At the r2SCAN level, V₆Mo (space group C2/m, no. 12) shows a principal EFG component Vzz at the Mo site of 2.04 ×10²¹ V/m², an asymmetry parameter η of the Mo EFG tensor of 0.46, a Mo quadrupolar coupling magnitude of 1.08 MHz and a frequency of the uppermost Mo NQR line of 0.313 MHz.
According to r2SCAN+rVV10, the (101) surface plane of Rb₂SrF₄ (space group Pbam, no. 55) has a specific surface energy of 0.47 J m-2.
According to MACE-MPA-0 (machine-learned potential), SrCu₃O₄ (space group Cmmm, no. 65) (ε_[010] = -0.5%, uniaxial) (remark: without LO-TO splitting) has a highest Γ-point phonon frequency of 514 1/cm.
At the LDA level, TiIrCoAl (space group F4̄3m, no. 216) shows an atomic volume of 12.9 Å³/atom.